DFT results

| compound | space group | functional | remark | result |
|---|---|---|---|---|
| cubic NbHfCaNaO6 | F-43m | SevenNet-0 (machine-learned potential) | - | unit-cell volume (Z = 4) 534.4 Å³ |
| hexagonal AgYbGe | P-62m | r2SCAN | - | unit-cell volume 185.5 Å³; number of formula units Z 3 |
| orthorhombic TaGaCa4O8 | Cmmm | MACE-MPA-0 (machine-learned potential) | - | unit-cell volume 369.7 Å³; number of formula units Z 2 |
| rhombohedral V2Bi3Tb3O14 | R-3m | PBE+U | - | unit-cell volume (hexagonal axes, 66 atoms) 908.2 Å³ |
| monoclinic NbInO4 | P2/c | PBEsol | - | unit-cell volume 144.5 Å³; number of formula units Z 2 |
| ScSbS3 | Pnma | r2SCAN+rVV10 | - | unit-cell volume 543.2 Å³; number of formula units Z 4; volume per atom 27.16 Å³ |
| orthorhombic HfBiS3 | Pnma | r2SCAN+rVV10 | - | unit-cell volume 554.2 Å³; number of atoms in the cell 20 |
| Ru4Ir5 | I4/mmm | PET-OMAD-S (machine-learned potential) | - | unit-cell volume (18 atoms) 247.2 Å³ |
| NaTlTeSe4 | Cm | PBEsol | - | unit-cell volume (Z = 2) 379.8 Å³ |
| rhombohedral Y2BaSi6 | R-3m | PET-OMat-S (machine-learned potential) | - | unit-cell volume (hexagonal axes) 570.8 Å³; number of formula units Z 3 |
| rhombohedral VZnN2 | R-3m | BLYP | - | unit-cell volume (hexagonal axes, 12 atoms) 118.4 Å³ |
| trigonal Sn2Ge5C | P3m1 | PBEsol | - | unit-cell volume 178.3 Å³; number of atoms in the cell 8 |
| cubic GaIrW | F-43m | r2SCAN+rVV10 | - | unit-cell volume (Z = 4) 204.1 Å³ |
| orthorhombic AlLuF6 | Pca21 | r2SCAN | - | unit-cell volume 451.2 Å³; number of formula units Z 4 |
| orthorhombic Au4Pt5B | Cmcm | r2SCAN | - | unit-cell volume 615.2 Å³; number of formula units Z 4 |
| CsKIn2F6 | Pmn21 | r2SCAN+rVV10 | - | unit-cell volume 385.6 Å³; number of formula units Z 2 |
| tetragonal AlBe2PN4 | I-42m | r2SCAN | - | unit-cell volume 133.9 Å³; number of atoms in the cell 16; volume per atom 8.370 Å³ |
| hexagonal SiSn | P63mc | PBEsol | - | unit-cell volume 108.6 Å³; number of atoms in the cell 4 |
| tetragonal CuLaOTe | P4/nmm | LAK | - | unit-cell volume (Z = 2) 172.3 Å³ |
| cubic Nb | Fd-3m | HSE06 | - | unit-cell volume 444.4 Å³; number of atoms in the cell 24 |
| rhombohedral Al6N5Sb | R3 | r2SCAN0 | - | unit-cell volume (hexagonal axes, Z = 3) 447.0 Å³ |
| LuZn2SbSO5 | P1 | MACE-MPA-0+D3(BJ) (machine-learned potential) | - | unit-cell volume 129.7 Å³; number of atoms in the cell 10; volume per atom 12.97 Å³ |
| Si2CN4 | Aea2 | GFN1-xTB (tight binding) | - | unit-cell volume (Z = 4) 400.9 Å³ |
| hexagonal Ru2Gd | P63/mmc | AM05 | - | unit-cell volume (Z = 4) 207.2 Å³ |
| rhombohedral TmTlSe2 | R-3m | r2SCAN+rVV10 | - | unit-cell volume (hexagonal axes) 333.5 Å³; number of formula units Z 3 |
| rhombohedral PbCd6S3Te4 | R3m | r2SCAN | - | unit-cell volume (hexagonal axes) 1346 Å³; number of atoms in the cell 42 |
| monoclinic Hg2As3P | Pc | r2SCAN | - | unit-cell volume 315.6 Å³; number of formula units Z 2 |
| orthorhombic Zr3ZnN | Pmmm | r2SCAN+rVV10 | - | unit-cell volume (5 atoms) 87.67 Å³ |
| monoclinic Ga2In3P2As3 | Cm | r2SCAN+D3(BJ)-ATM | - | unit-cell volume 493.8 Å³; number of formula units Z 2 |
| hexagonal AlAuTi | P63/mmc | EAM (force field) | doubtful: it relaxed to a cell whose proportions differ from the given one's by over 8% | unit-cell volume (Z = 2) 107.2 Å³; volume per atom 17.86 Å³ |
| ZrVSb | I4/mmm | PBEsol | - | unit-cell volume 227.6 Å³; number of formula units Z 4 |
| hexagonal Zn3Pt | P63/mmc | r2SCAN+SOC | - | unit-cell volume 111.8 Å³; number of formula units Z 2; volume per atom 13.97 Å³ |